First-principles data

crystal & space group & method & Pt–neighbour distance averaged over the 12 closest atoms [Å] \\
\hline
Pd4Ni2Pt3 & Fmm2, No. 42 & DFT (PBEsol) & 2.700 \\